DFT results

- orthorhombic Sc3Ti intermetallic [Imm2, no. 44]: r2SCAN energy above hull 60 meV/atom, cohesive energy 4.13 eV/atom, states at Fermi level 0.30 per eV per atom, unenhanced Sommerfeld coefficient 2.80 mJ/(mol K²), density 3.29 g/cm³
- orthorhombic TiCrCo intermetallic [Imma, no. 74]: r2SCAN energy above hull 214 meV/atom, cohesive energy 4.36 eV/atom, states at Fermi level 0.80 per eV per atom, unenhanced Sommerfeld coefficient 5.64 mJ/(mol K²), density 6.80 g/cm³
- Fe3Ni4 [I4/mmm]: r2SCAN energy above hull 84 meV/atom, cohesive energy 4.69 eV/atom, states at Fermi level 0.75 per eV per atom, unenhanced Sommerfeld coefficient 12.32 mJ/(mol K²), density 8.53 g/cm³
- monoclinic Ba3CuFe2O9 (barium copper iron oxide) [C2/m, no. 12]: r2SCAN+U energy above hull 99 meV/atom, states at Fermi level 0.33 per eV per atom, unenhanced Sommerfeld coefficient 11.6 mJ/(mol K²), density 6.42 g/cm³
- orthorhombic Y2CoRhAl4 intermetallic [Amm2, no. 38]: r2SCAN energy above hull 33 meV/atom, cohesive energy 4.78 eV/atom, states at Fermi level 0.64 per eV per atom, unenhanced Sommerfeld coefficient 12.08 mJ/(mol K²), density 5.09 g/cm³
- Ti3GeN [Cmcm]: r2SCAN energy above hull 0.0 meV/atom, cohesive energy 5.81 eV/atom, states at Fermi level 0.47 per eV per atom, unenhanced Sommerfeld coefficient 5.60 mJ/(mol K²), density 5.72 g/cm³
- BaLa2Ag2Sn2 [R-3m]: r2SCAN energy above hull 105 meV/atom, cohesive energy 3.75 eV/atom, states at Fermi level 0.10 per eV per atom, unenhanced Sommerfeld coefficient 1.54 mJ/(mol K²), density 6.85 g/cm³, formation energy with spin-orbit coupling -0.583 eV/atom
- tetragonal MgHf2Ru5B2 (magnesium hafnium ruthenium boride) [P4/mbm, no. 127]: r2SCAN energy above hull 29 meV/atom, cohesive energy 6.37 eV/atom, states at Fermi level 0.79 per eV per atom, unenhanced Sommerfeld coefficient 18.5 mJ/(mol K²), density 11.21 g/cm³, formation energy with spin-orbit coupling -0.546 eV/atom
- orthorhombic Mg8Ir2Pt intermetallic [Immm, no. 71]: r2SCAN energy above hull 29 meV/atom, cohesive energy 3.48 eV/atom, states at Fermi level 0.37 per eV per atom, unenhanced Sommerfeld coefficient 9.6 mJ/(mol K²), density 6.64 g/cm³, formation energy with spin-orbit coupling -0.408 eV/atom
- Sr7Ge6 [Pnma]: r2SCAN energy above hull 9 meV/atom, cohesive energy 3.45 eV/atom, states at Fermi level 0.38 per eV per atom, unenhanced Sommerfeld coefficient 11.6 mJ/(mol K²), density 4.41 g/cm³
- hexagonal SrPdSb (strontium palladium antimonide) [P6_3/mmc, no. 194]: r2SCAN+rVV10 energy above hull 0.0 meV/atom, cohesive energy 4.06 eV/atom, states at Fermi level 0.77 per eV per atom, unenhanced Sommerfeld coefficient 5.46 mJ/(mol K²), density 6.49 g/cm³, formation energy with spin-orbit coupling -0.992 eV/atom
- hexagonal Zr3Ir2CuAl3 intermetallic [P-62m, no. 189]: r2SCAN energy above hull 43 meV/atom, cohesive energy 5.93 eV/atom, states at Fermi level 0.34 per eV per atom, unenhanced Sommerfeld coefficient 7.29 mJ/(mol K²), density 8.67 g/cm³, formation energy with spin-orbit coupling -0.821 eV/atom
- hexagonal CaIr2Zn3 intermetallic [P6/mmm, no. 191]: r2SCAN energy above hull 0.0 meV/atom, cohesive energy 3.89 eV/atom, states at Fermi level 0.53 per eV per atom, unenhanced Sommerfeld coefficient 7.50 mJ/(mol K²), density 10.04 g/cm³, formation energy with spin-orbit coupling -0.416 eV/atom
- hexagonal DyMgIn intermetallic [P-62m, no. 189]: r2SCAN energy above hull 0.0 meV/atom, states at Fermi level 0.13 per eV per atom, unenhanced Sommerfeld coefficient 0.93 mJ/(mol K²), density 6.63 g/cm³
- Pd2Cu7 [P-31m]: r2SCAN energy above hull 47 meV/atom, cohesive energy 3.98 eV/atom, states at Fermi level 0.32 per eV per atom, unenhanced Sommerfeld coefficient 6.75 mJ/(mol K²), density 9.82 g/cm³
- orthorhombic MoCr2C (molybdenum chromium carbide) [Cmcm, no. 63]: r2SCAN energy above hull 162 meV/atom, cohesive energy 4.97 eV/atom, states at Fermi level 0.67 per eV per atom, unenhanced Sommerfeld coefficient 6.36 mJ/(mol K²), density 8.41 g/cm³
- hexagonal SrPt2P (strontium platinum phosphide) [P6_222, no. 180]: r2SCAN energy above hull 4 meV/atom, cohesive energy 5.19 eV/atom, states at Fermi level 0.41 per eV per atom, unenhanced Sommerfeld coefficient 3.88 mJ/(mol K²), density 10.64 g/cm³, formation energy with spin-orbit coupling -1.028 eV/atom
- triclinic Ce4C4Br3 [P-1, no. 2]: r2SCAN energy above hull 12 meV/atom, cohesive energy 5.73 eV/atom, states at Fermi level 0.28 per eV per atom, unenhanced Sommerfeld coefficient 7.3 mJ/(mol K²), density 5.51 g/cm³
- Zr3NiSb7 [Pnma]: r2SCAN energy above hull 14 meV/atom, cohesive energy 4.15 eV/atom, states at Fermi level 0.27 per eV per atom, unenhanced Sommerfeld coefficient 7.0 mJ/(mol K²), density 7.82 g/cm³, formation energy with spin-orbit coupling -0.559 eV/atom
- rhombohedral CuAg6Au12 intermetallic [R-3, no. 148]: r2SCAN energy above hull 33 meV/atom, cohesive energy 3.31 eV/atom, states at Fermi level 0.28 per eV per atom, unenhanced Sommerfeld coefficient 12.3 mJ/(mol K²), density 15.67 g/cm³, formation energy with spin-orbit coupling -0.033 eV/atom
- SrMg2PtGe [I4mm]: r2SCAN energy above hull 50 meV/atom, cohesive energy 3.66 eV/atom, states at Fermi level 0.38 per eV per atom, unenhanced Sommerfeld coefficient 4.50 mJ/(mol K²), density 5.97 g/cm³, formation energy with spin-orbit coupling -0.687 eV/atom
- tetragonal Ti12In3Al intermetallic [P4/mmm, no. 123]: r2SCAN energy above hull 19 meV/atom, cohesive energy 4.39 eV/atom, states at Fermi level 0.71 per eV per atom, unenhanced Sommerfeld coefficient 26.9 mJ/(mol K²), density 5.37 g/cm³
- MgRuGa [Cmcm]: r2SCAN energy above hull 30 meV/atom, cohesive energy 3.88 eV/atom, states at Fermi level 0.36 per eV per atom, unenhanced Sommerfeld coefficient 2.55 mJ/(mol K²), density 6.88 g/cm³
- tetragonal Mg2Ni3IrSi4 (magnesium nickel iridium silicide) [P-4m2, no. 115]: r2SCAN energy above hull 54 meV/atom, cohesive energy 4.81 eV/atom, states at Fermi level 0.31 per eV per atom, unenhanced Sommerfeld coefficient 7.4 mJ/(mol K²), density 6.26 g/cm³, formation energy with spin-orbit coupling -0.488 eV/atom
- cubic ScNi4Ga intermetallic [F-43m, no. 216]: r2SCAN energy above hull 19 meV/atom, cohesive energy 4.66 eV/atom, states at Fermi level 0.74 per eV per atom, unenhanced Sommerfeld coefficient 10.38 mJ/(mol K²), density 7.71 g/cm³
- trigonal ZnRhTeO6 [P-31c, no. 163]: r2SCAN energy above hull 60 meV/atom, cohesive energy 4.01 eV/atom, states at Fermi level 0.38 per eV per atom, unenhanced Sommerfeld coefficient 8.10 mJ/(mol K²), density 6.51 g/cm³, formation energy with spin-orbit coupling -1.089 eV/atom
- orthorhombic SrCaPt10 intermetallic [Pmmm, no. 47]: r2SCAN energy above hull 2 meV/atom, cohesive energy 5.65 eV/atom, states at Fermi level 0.54 per eV per atom, unenhanced Sommerfeld coefficient 15.2 mJ/(mol K²), density 15.62 g/cm³, formation energy with spin-orbit coupling -0.568 eV/atom
- orthorhombic Ti5AuSn3 intermetallic [Ima2, no. 46]: r2SCAN energy above hull 5 meV/atom, cohesive energy 4.48 eV/atom, states at Fermi level 0.68 per eV per atom, unenhanced Sommerfeld coefficient 14.40 mJ/(mol K²), density 7.85 g/cm³, formation energy with spin-orbit coupling -0.415 eV/atom
- rhombohedral Li8YO6 (lithium yttrium oxide) [R-3, no. 148]: r2SCAN energy above hull 85 meV/atom, cohesive energy 4.41 eV/atom, states at Fermi level 0.52 per eV per atom, unenhanced Sommerfeld coefficient 18.3 mJ/(mol K²), density 2.81 g/cm³
- monoclinic Rb2Na(O2)4 [C2/m, no. 12]: r2SCAN energy above hull 0.0 meV/atom, cohesive energy 3.05 eV/atom, states at Fermi level 0.32 per eV per atom, unenhanced Sommerfeld coefficient 8.1 mJ/(mol K²), density 2.83 g/cm³
- P [Imma]: r2SCAN energy above hull 116 meV/atom, cohesive energy 3.29 eV/atom, states at Fermi level 0.07 per eV per atom, unenhanced Sommerfeld coefficient 0.17 mJ/(mol K²), density 3.21 g/cm³; vs experiment: P (P4 molecular solid): density = 1.82 g/cm³ (298 K); P (phase not stated): cohesive energy = 315 kJ/mol (heat of atomization)
- Mo2Al [P-3m1]: r2SCAN energy above hull 91 meV/atom, cohesive energy 5.14 eV/atom, states at Fermi level 0.47 per eV per atom, unenhanced Sommerfeld coefficient 3.30 mJ/(mol K²), density 7.91 g/cm³